First-principles data

formula & space group & case & functional & remark & result \\
\hline
Cu(001) deposited on CoO-terminated delafossite-type PtCoO2(01−11) & - & - & r2SCAN+rVV10 & - & interfacial spacing d 1.40 Å \\
Pt2CoFe & Pmmm & - & DFT-PBEsol & - & net magnetic moment μ 1.37 Bohr magnetons per atom \\
β-Al0.5In0.5GaO3/β-Al0.25In0.5Ga1.25O3 on β-Al0.5In0.5GaO3(001) & - & - & a dielectric-dependent hybrid + spin-orbit coupling & - & conduction band offset of β-Al0.25In0.5Ga1.25O3 with respect to β-Al0.5In0.5GaO3 -0.130 eV; theoretical band gap of β-Al0.5In0.5GaO3 4.664 eV; theoretical band gap of β-Al0.25In0.5Ga1.25O3 4.588 eV \\
CoCO3 & Cmcm & - & r2SCAN+U & - & average QTAIM atomic volume of Co 9.3 Å^3; average QTAIM atomic volume of C 3.1 Å^3; average QTAIM atomic volume of O 12.2 Å^3 \\
MnMgB4 & Pbam & - & DFT-r2SCAN & - & ω_p 0.69 eV; root-mean-square Fermi velocity 1.27 ×10⁵ m/s; resistivity–mean free path product (ρλ) 138 ×10⁻¹⁶ Ω m²; smallest principal plasma frequency 0.66 eV; maximum Drude plasma frequency 0.75 eV; figure of merit ρλ along the optimal transport axis 122 ×10⁻¹⁶ Ω m² \\
S4Br2O15 & P1 & - & DFT-HSE06 & - & theoretical smallest direct gap 4.12 eV; theoretical band-gap energy (incl. SOC) 4.09 eV \\
NbFeO3F & P21/m & - & r2SCAN+U & - & EFG V_zz (F) -5.41 ×10²¹ V/m²; asymmetry parameter of the electric field gradient at F 0.63 \\
amorphous HfAl2O5 & - & interstitial Ag & DFT-HSE06 & this method missed its lab check; a learned potential made the glass; often inside a band & standard deviation over sites of the vertical charge transition level above the VBM, charge +2 to +3 0.16 eV; standard deviation over sites of the vertical charge transition level above the VBM, charge +1 to +2 0.19 eV \\
C6H10CuN8O6 & P-1 & - & r2SCAN+rVV10 & - & energy above the hull (EAH) 8 meV/atom; cohesive energy 4.79 eV atom⁻¹; ρ 2.12 g/cm^3 \\
Zn3Co6Si2Ge & Cmmm & -1% (001) biaxial strain & HSE12 & - & theoretical band gap E_g 0.00 eV \\
PuNaK2F8 & I4/mmm & - & DFT-r2SCAN & - & effective mass of electrons 21.00 m0 \\
HgTe & F-43m & holes & r2SCAN + spin-orbit coupling & The undoped crystal's own electrons and holes change the coefficient by 10 μV/K or more up to 10¹⁹ per cm³ at 300 K, up to 10¹⁹ at 600 K and up to 10²⁰ at 900 K, and the second set's often at heavier doping and lower temperature too. Those values, of which some even have their sign reversed, hang on the gap, and on giving electrons and holes the same relaxation time. r2SCAN can close a real gap. HSE06 gives these bands no gap & max. power factor/τ (T = 300 K) 3.9 ×10¹⁰ W/(m K² s); max. power factor/τ (T = 600 K) 12 ×10¹⁰ W/(m K² s); max. power factor/τ (T = 900 K) 28 ×10¹⁰ W/(m K² s) \\